DFT results

Q: What does PBE give for NaCl-type rubidium bromide?
A: The cell volume V is 345.5 Å³ and the number of atoms in the cell is 8.

Task: estimate the PET-OMAD-S (machine-learned potential) result for CaIn$_{2}$Se$_{4}$ (space group I422).
Answer: cell volume (14 atoms) 373.9 Å³

Task: estimate the PBE result for IrRhPt$_{2}$O$_{8}$ (space group Immm).
Answer: conventional cell volume 265.1 Å³, number of atoms in the cell 24 and volume per atom 11.05 Å³

Q: What does vdW-DF3-opt2 give for β-HgS (space group F-43m)?
A: The volume of the conventional unit cell is 210.4 Å³ and the number of atoms in the cell is 8.

Task: estimate the r2SCAN+rVV10 result for Sr$_{3}$PF$_{3}$ (space group Pm-3m).
Answer: unit cell volume (7 atoms) 175.8 Å³

Q: What does PBE give for TaMnCoAl (space group F-43m)?
A: The unit cell volume (16 atoms) is 210.6 Å³ and the volume per atom is 13.16 Å³.

Task: estimate the PET-OMat-S (machine-learned potential) result for Ta6PtPd (space group P4/mmm).
Answer: unit cell volume 139.1 Å³, number of formula units Z 1 and volume per atom 17.39 Å³

Task: estimate the r²SCAN result for BaGa2GeSe6 (space group P1).
Answer: cell volume (Z = 1) 273.3 Å³

Task: estimate the r²SCAN result for V$_{4}$Ga$_{3}$Al$_{9}$ (space group Pmm2).
Answer: unit cell volume 229.6 Å³ and number of atoms in the cell 16

Q: What does AM05 give for CaPdCl4 (space group I4/mcm)?
A: The volume of the conventional unit cell is 554.8 Å³ and the number of formula units Z is 4.

Q: What does r²SCAN give for Mn$_{2}$WGa (space group Fm-3m)?
A: The volume of the conventional unit cell is 226.7 Å³ and the number of formula units Z is 4.

Task: estimate the r2SCAN+U result for AcCrO$_{4}$ (space group P2$_{1}$/c).
Answer: unit cell volume (Z = 4) 353.0 Å³

Task: estimate the r²SCAN result for SnCdSi2O6 (space group C2/c).
Answer: cell volume V 514.2 Å³ and number of atoms in the cell 40

Task: estimate the PBEsol result for hawleyite (cadmium(II) sulfide).
Answer: volume of the unit cell (8 atoms) 198.6 Å³

Task: estimate the r²SCAN result for Sr$_{3}$Al$_{3}$Si$_{2}$ (space group Cmcm).
Answer: unit cell volume 861.1 Å³ and number of atoms in the cell 32

Task: estimate the MACE-MPA-0 (machine-learned potential) result for HfNbN2 (space group Pbcm).
Answer: unit cell volume 179.9 Å³ and number of formula units Z 4

Q: What does PBEsol give for ZnFe$_{2}$S$_{4}$ (space group Fd-3m)?
A: The unit cell volume (56 atoms) is 864.5 Å³.

Task: estimate the PBEsol result for TiBiScRuO6 (space group R3).
Answer: cell volume V (hexagonal axes) 359.9 Å³ and number of atoms in the cell 30

Q: What does vdW-DF3-opt2 give for Li$_{3}$SbS$_{4}$ (lithium tetrathioantimonate) (space group I-42m)?
A: The unit cell volume is 344.3 Å³ and the number of formula units Z is 2.

Task: estimate the r²SCAN result for WNiB (space group Pnma).
Answer: volume of the conventional unit cell (Z = 4) 122.6 Å³

Task: estimate the r2SCAN+rVV10 result for BaYTe2F (space group P4/mmm).
Answer: unit-cell volume 157.2 Å³ and number of atoms in the cell 5

Q: What does r²SCAN give for AcAgMo2O8 (space group P-3m1)?
A: The conventional cell volume (12 atoms) is 223.0 Å³ and the volume per atom is 18.58 Å³.

Task: estimate the BLYP result for TaNbCN (space group P4/mmm).
Answer: volume of the unit cell 46.17 Å³ and number of formula units Z 1

Task: estimate the PBEsol result for fluorite lead difluoride.
Answer: unit cell volume 199.9 Å³ and number of formula units Z 4

Task: estimate the r²SCAN result for TbTiTaN$_{4}$ (space group P2$_{1}$/c).
Answer: cell volume V (Z = 4) 323.7 Å³

Task: estimate the PET-OMAD-S (machine-learned potential) result for InGaZnO$_{4}$ (indium gallium zinc oxide) (space group R3m).
Answer: conventional cell volume (hexagonal axes, 21 atoms) 245.6 Å³

Q: What does HSE06 give for K4Ta3NbO12 (space group Im-3m)?
A: The unit cell volume is 506.6 Å³ and the number of formula units Z is 2.

Task: estimate the PBE result for TiMo$_{2}$ (space group I4/mmm).
Answer: cell volume V 95.04 Å³ and number of formula units Z 2

Task: estimate the r²SCAN result for Sr$_{3}$Mo$_{2}$Al$_{3}$ (space group P4/nmm).
Answer: unit cell volume (Z = 2) 517.4 Å³

Task: estimate the PBEsol result for Mn$_{6}$GaSn$_{2}$Si$_{3}$ (space group Cmmm).
Answer: unit cell volume (Z = 2) 309.2 Å³

Task: estimate the r²SCAN result for ZrTa$_{5}$Si$_{4}$ (space group P4/m).
Answer: conventional cell volume (10 atoms) 160.6 Å³

Task: estimate the PW91 result for GaAlSb$_{2}$ (space group P3m1).
Answer: unit cell volume 364.1 Å³, number of formula units Z 3 and volume per atom 30.34 Å³